compound & space group & method & remark & result \\
\hline
SrTb2Se4 & Pnma & r²SCAN+rVV10 shifted to the HSE06 gap & 4f levels left out & computed absorption onset relative to the band gap 0.71 eV; direct absorption onset at α = 10 μm⁻¹ 3.46 eV; α$_{direct}$ at λ = 589 nm 0.00 per μm; theoretical maximum power conversion efficiency of a 0.5 μm thick solar cell from direct absorption 6.8 % \\
KRhH2Cl8 & P-1 & r²SCAN+rVV10 shifted to the HSE06 gap & - & computed absorption onset relative to the band gap 0.01 eV; direct absorption onset at α = 10 μm⁻¹ 0.83 eV \\
Ca6FeN5 & P63/mcm & r²SCAN shifted to the HSE06 gap & - & computed absorption onset relative to the band gap 0.17 eV; direct absorption onset at α = 10 μm⁻¹ 1.63 eV; α$_{direct}$ at λ = 589 nm 0.14 per μm; theoretical maximum power conversion efficiency of a 0.5 μm thick solar cell from direct absorption 19.4 % \\
Se & C222$_{1}$ & r²SCAN+rVV10 shifted to the HSE06 gap & - & computed absorption onset relative to the band gap 0.18 eV; direct absorption onset at α = 10 μm⁻¹ 2.34 eV; α$_{direct}$ at λ = 589 nm 0.00 per μm; theoretical maximum power conversion efficiency of a 0.5 μm thick solar cell from direct absorption 15.5 % \\
PmZnSbO & P4/nmm & r²SCAN shifted to the HSE06 gap & 4f levels left out & computed absorption onset relative to the band gap 1.66 eV; direct absorption onset at α = 10 μm⁻¹ 2.74 eV; α$_{direct}$ at λ = 589 nm 0.25 per μm; theoretical maximum power conversion efficiency of a 0.5 μm thick solar cell from direct absorption 4.7 % \\
Li2UMoO6 & P1 & r²SCAN+U shifted to the HSE06 gap & - & computed absorption onset relative to the band gap 0.14 eV; direct absorption onset at α = 10 μm⁻¹ 2.10 eV; α$_{direct}$ at λ = 589 nm 11 per μm; theoretical maximum power conversion efficiency of a 0.5 μm thick solar cell from direct absorption 26.6 % \\
Ag$_{5}$SbO$_{5}$ & C2/m & r²SCAN shifted to the HSE06 gap & - & computed absorption onset relative to the band gap 0.23 eV; direct absorption onset at α = 10 μm⁻¹ 2.11 eV; α$_{direct}$ at λ = 589 nm 10 per μm; theoretical maximum power conversion efficiency of a 0.5 μm thick solar cell from direct absorption 24.7 % \\
K$_{3}$PaTe$_{4}$ & Cmmm & r²SCAN+rVV10 shifted to the HSE06 gap & - & computed absorption onset relative to the band gap 0.37 eV; direct absorption onset at α = 10 μm⁻¹ 2.29 eV; α$_{direct}$ at λ = 589 nm 5.1 per μm; theoretical maximum power conversion efficiency of a 0.5 μm thick solar cell from direct absorption 18.4 % \\
TlCu$_{2}$HfBr$_{8}$ & P$\bar{1}$ & r²SCAN+rVV10 shifted to the HSE06 gap & - & computed absorption onset relative to the band gap 0.08 eV; direct absorption onset at α = 10 μm⁻¹ 1.03 eV; α$_{direct}$ at λ = 589 nm 2.3 per μm; theoretical maximum power conversion efficiency of a 0.5 μm thick solar cell from direct absorption 25.3 % \\
Bi$_{2}$CuAlS$_{5}$ & Cmc2$_{1}$ & r²SCAN shifted to the HSE06 gap+SOC & - & computed absorption onset relative to the band gap 0.18 eV; direct absorption onset at α = 10 μm⁻¹ 2.19 eV; α$_{direct}$ at λ = 589 nm 6.9 per μm; theoretical maximum power conversion efficiency of a 0.5 μm thick solar cell from direct absorption 26.7 % \\
Cs$_{2}$Rb$_{2}$CdAs$_{2}$ & R$\bar{3}$m & r²SCAN+rVV10 shifted to the HSE06 gap & - & computed absorption onset relative to the band gap 0.88 eV; direct absorption onset at α = 10 μm⁻¹ 2.37 eV; α$_{direct}$ at λ = 589 nm 2.6 per μm; theoretical maximum power conversion efficiency of a 0.5 μm thick solar cell from direct absorption 12.4 % \\
LiAc$_{2}$RuO$_{6}$ & C2/m & r²SCAN shifted to the HSE06 gap & - & computed absorption onset relative to the band gap 0.29 eV; direct absorption onset at α = 10 μm⁻¹ 3.07 eV; α$_{direct}$ at λ = 589 nm 0.00 per μm; theoretical maximum power conversion efficiency of a 0.5 μm thick solar cell from direct absorption 6.5 % \\